r²SCAN+rVV10 gives Ge2Si5Se3 glass (remark: a learned potential made the glass; this method failed its lab check; its conductivities tend to be low) a Allen-Feldman thermal conductivity (100 K) of 0.214 W/(m K), a Allen-Feldman thermal conductivity (150 K) of 0.245 W/(m K), a Allen-Feldman thermal conductivity (200 K) of 0.261 W/(m K), a Allen-Feldman thermal conductivity (250 K) of 0.270 W/(m K), a Allen-Feldman thermal conductivity (400 K) of 0.281 W/(m K) and a Allen-Feldman thermal conductivity (500 K) of 0.284 W/(m K). r²SCAN+rVV10 predicts that Si-Ba-O glass (cation ratio Si:Ba = 95:5) (remark: a learned potential made the glass; this method failed its lab check; its conductivities tend to be low) has a Allen-Feldman thermal conductivity (100 K) of 0.449 W/(m K), a Allen-Feldman thermal conductivity (150 K) of 0.627 W/(m K), a Allen-Feldman thermal conductivity (200 K) of 0.752 W/(m K), a Allen-Feldman thermal conductivity (250 K) of 0.843 W/(m K), a Allen-Feldman thermal conductivity (400 K) of 1.01 W/(m K) and a Allen-Feldman thermal conductivity (500 K) of 1.07 W/(m K). r²SCAN+rVV10 gives zinc germanium silicon oxide glass (Zn0.5Ge0.26Si0.24O1.5) (remark: a learned potential made the glass; this method failed its lab check; its conductivities tend to be low) a Allen-Feldman thermal conductivity (600 K) of 0.751 W/(m K). r²SCAN+rVV10 predicts that Si38.2Zr3.3O9.4N49.1 glass (remark: a learned potential made the glass; this method failed its lab check; its conductivities tend to be low) has a Allen-Feldman thermal conductivity (100 K) of 0.445 W/(m K), a Allen-Feldman thermal conductivity (150 K) of 0.722 W/(m K), a Allen-Feldman thermal conductivity (200 K) of 0.939 W/(m K), a Allen-Feldman thermal conductivity (250 K) of 1.10 W/(m K), a Allen-Feldman thermal conductivity (400 K) of 1.40 W/(m K) and a Allen-Feldman thermal conductivity (500 K) of 1.50 W/(m K). r²SCAN+rVV10 predicts that amorphous C89Si11 at 3.020 g/cm³ (remark: a learned potential made the glass; this method failed its lab check; its conductivities tend to be low) has a Allen-Feldman thermal conductivity (100 K) of 0.422 W/(m K), a Allen-Feldman thermal conductivity (150 K) of 0.776 W/(m K), a Allen-Feldman thermal conductivity (200 K) of 1.12 W/(m K), a Allen-Feldman thermal conductivity (250 K) of 1.41 W/(m K), a Allen-Feldman thermal conductivity (400 K) of 2.03 W/(m K) and a Allen-Feldman thermal conductivity (500 K) of 2.27 W/(m K). r²SCAN+rVV10 predicts that amorphous Ti84Zr16 oxide (remark: a learned potential made the glass; this method failed its lab check; its conductivities tend to be low) has a Allen-Feldman thermal conductivity (600 K) of 1.44 W/(m K). r²SCAN+rVV10 predicts that Si0.798N0.202:H glass (16 at.% H, density 2.361 g/cm³) (remark: a learned potential made the glass; this method failed its lab check; its conductivities tend to be low) has a Allen-Feldman thermal conductivity (600 K) of 0.770 W/(m K). r²SCAN+rVV10 predicts that Se-As-Ge glass (40 at.% As and 18 at.% Ge, balance Se) (remark: a learned potential made the glass; this method failed its lab check; its conductivities tend to be low) has a Allen-Feldman thermal conductivity (600 K) of 0.160 W/(m K).